| Formula | Theory | Remark | Valence band lineup (InGaAs2 measured from AlInP2) [eV] | Conduction band lineup (InGaAs2 measured from AlInP2) [eV] |
|---|---|---|---|---|
| tetragonal InGaAs2(112) [zincblende (110)]/tetragonal AlInP2(100) [zincblende (110)] heterojunction, lattice match 3 | r2SCAN+rVV10 with dielectric-dependent hybrid r2SCAN band edges | not checked against measurements | 0.81 | -0.97 |